Computed values

Crystal & Symmetry & Method & Result \\
\hline
rhombohedral CdTiO$_3$ & - & r²SCAN & Cd 4d orbital occupancy per atom 9.9; VBM-referenced center of mass of the occupied Cd 4d partial DOS -6.21 eV; Ti 3d orbital occupancy per atom 2.0; VBM-referenced center of mass of the occupied Ti 3d partial DOS -2.68 eV; O 2p orbital occupancy per atom 5.0; VBM-referenced center of mass of the occupied O 2p partial DOS -1.98 eV \\
Ni1 Pt3 Zn2 & #123 & r²SCAN & Ni 3d orbital occupancy per atom 8.7; centre of gravity of the occupied Ni 3d states with respect to the Fermi energy -2.06 eV; Pt 5d orbital occupancy per atom 9.3; centre of gravity of the occupied Pt 5d states with respect to the Fermi energy -3.49 eV; Zn 3d orbital occupancy per atom 10; centre of gravity of the occupied Zn 3d states with respect to the Fermi energy -7.46 eV \\
RbCuTeSe3 & P21/m & r2SCAN+rVV10 & Rb 4p orbital occupancy per atom 6.0; centre of gravity of the occupied Rb 4p states with respect to the Fermi energy -11.83 eV; Cu 3d orbital occupancy per atom 9.8; centre of gravity of the occupied Cu 3d states with respect to the Fermi energy -2.20 eV; Te 5s orbital occupancy per atom 2.0; centre of gravity of the occupied Te 5s states with respect to the Fermi energy -12.20 eV \\
Rh2InAs & P21/c & r²SCAN & As 4s orbital occupancy per atom 1.6; centre of gravity of the occupied As 4s states with respect to the Fermi energy -12.14 eV; As 4p orbital occupancy per atom 3.3; centre of gravity of the occupied As 4p states with respect to the Fermi energy -4.72 eV \\
Co2 La1 Zn3 & #51 & r²SCAN & La 5d orbital occupancy per atom 2.9; centre of gravity of the occupied La 5d states with respect to the Fermi energy -2.33 eV; La 4f orbital occupancy per atom 0.2; centre of gravity of the occupied La 4f states with respect to the Fermi energy -1.59 eV; Co 3d orbital occupancy per atom 7.9; centre of gravity of the occupied Co 3d states with respect to the Fermi energy -2.08 eV \\
Al2 Fe1 & #62 & r²SCAN & Fe 3d orbital occupancy per atom 7.0; centre of gravity of the occupied Fe 3d states with respect to the Fermi energy -2.22 eV; Al 3p orbital occupancy per atom 2.3; centre of gravity of the occupied Al 3p states with respect to the Fermi energy -4.39 eV \\
Bi2 Br1 I1 Se2 & #156 & r2SCAN+rVV10 & Bi 6s orbital occupancy per atom 2.0; VBM-referenced center of mass of the occupied Bi 6s partial DOS -10.10 eV; Bi 6p orbital occupancy per atom 2.3; Se 4p orbital occupancy per atom 4.5; VBM-referenced center of mass of the occupied Se 4p partial DOS -1.98 eV; I 5p orbital occupancy per atom 5.3 \\
B2 Fe5 Sc2 V1 & #127 & r²SCAN & Sc 3d orbital occupancy per atom 2.0; centre of gravity of the occupied Sc 3d states with respect to the Fermi energy -2.30 eV; V 3d orbital occupancy per atom 3.9; centre of gravity of the occupied V 3d states with respect to the Fermi energy -2.20 eV; Fe 3d orbital occupancy per atom 6.8; centre of gravity of the occupied Fe 3d states with respect to the Fermi energy -2.63 eV \\